Calculated properties

When Zn4WTi5 (No. 123) is calculated with r²SCAN, the magnetic moment is 0.00 μB per formula unit. We ran GGA-PBEsol on Cr3TiN4 (No. 221) (remark: not the ground state) and found that its magnetic moment is 7.14 μB per formula unit. We ran r²SCAN on GaLaO (No. 129) and found that its magnetic moment is 0.00 μB per formula unit. We ran HSEsol on Al4Ni3Ti (No. 139) (remark: another spin order may be lower) and found that its magnetic moment is 1.90 μB per formula unit. When AlRhTcSi (No. 51) is calculated with r²SCAN, the magnetic moment is 0.00 μB per formula unit. We ran r²SCAN on L21 TiMn2Si and found that its magnetic moment is 2.0 μB per formula unit. When CaSi4O9 (C2) is calculated with r²SCAN, the magnetic moment is 0.00 μB per formula unit. When PtCoSr2O6 (No. 87) is calculated with r²SCAN (remark: doubtful: it relaxed to a cell whose proportions differ from the given one's by over 8%; another spin order may be lower), the magnetic moment is 5.0 μB per formula unit. We ran r²SCAN on Re2VTa (No. 225) and found that its magnetic moment is 0.00 μB per formula unit. We ran GGA-PBE on Ni2Cd4Se3Te3 (No. 6) (remark: another spin order may be lower) and found that its magnetic moment is 2.49 μB per formula unit. We ran HISS on Fe3Pd4Co (I4/mmm) (remark: doubtful: the run may have ended in a false, metastable or unconverged electronic or spin state; another spin order may be lower) and found that its magnetic moment is 13.45 μB per formula unit. We ran r²SCAN+rVV10 on SnPtO (No. 131) and found that its magnetic moment is 0.00 μB per formula unit. When VNiGe (Pnma) is calculated with r²SCAN, the magnetic moment is 0.00 μB per formula unit. When Zr2SnO5 (C2/c) is calculated with HSE06, the magnetic moment is 0.00 μB per formula unit. When Ta12C11As2 (P-3m1) is calculated with r²SCAN, the magnetic moment is 0.00 μB per formula unit. When Pt6CrV (No. 123) is calculated with WC, the magnetic moment is 4.00 μB per formula unit.